- WMoO₆ (P4/mmm, No. 123): PET-OMAD-S (machine-learned potential) conventional cell volume 109.7 Å³, number of formula units Z 1